DFT results

1. tetragonal ordered Nb2Co2GaSb0.5As0.5 (I-4): hybrid DFT (HSE06) formation energy referenced to the I-42d phases of Nb2Co2GaSb and Nb2Co2GaAs 9.648 meV atom⁻¹